Compound & Symmetry & Theory & Result \\
\hline
Ga₂PSb & Pmn2₁ & vdW-DF2 & volume of the unit cell (8 atoms) 218.9 Å³; volume per atom 27.36 Å³ \\
WRuO₄N & P1̄ & r2SCAN+rVV10 & conventional cell volume (Z = 4) 308.8 Å³; volume per atom 11.03 Å³ \\
Pt₃S₂SeOTe₂ & Cm & optPBE-vdW & unit cell volume (Z = 2) 382.1 Å³; volume per atom 21.23 Å³ \\
MnCo₂Se₄ & Fd3̄m & DFT (r2SCAN) & volume of the conventional unit cell (Z = 8) 1055 Å³; volume per atom 18.84 Å³ \\
Hg₃LiO₂ & R3̄m & r2SCAN+rVV10 & unit cell volume (hexagonal axes, 18 atoms) 349.7 Å³ \\
PbGe₁₀C₃ & Imm2 & PET-MAD-S 1.6 (machine-learned potential) & unit cell volume (Z = 2) 538.3 Å³ \\
plumbic oxide & Pnma & DFT-PBEsol & conventional cell volume (12 atoms) 160.6 Å³ \\
Au₃Nb & P4/mmm & PET-OMat-S (machine-learned potential) & unit cell volume 71.60 Å³; number of formula units Z 1; volume per atom 17.90 Å³ \\
MoTa₂HfC₄ & C2/m & DFT-PBEsol & unit cell volume 176.3 Å³; number of formula units Z 2 \\
chalcostibite CuSbS2 & Pnma & DFT (r2SCAN) & volume of the conventional unit cell 334.7 Å³; number of formula units Z 4; volume per atom 20.92 Å³ \\
barium hafnium sulfide & P6₃/mmc & DFT (r2SCAN) & unit cell volume 255.1 Å³; number of formula units Z 2 \\
Hf₂SrBaO₆ & Fm3̄m & PET-OMAD-S+D3(BJ) (machine-learned potential) & cell volume V 552.2 Å³; number of formula units Z 4 \\